Calculated properties

ZrLuCl7 (space group #12) by PBE => unit cell volume 1258 Å³, number of formula units Z 4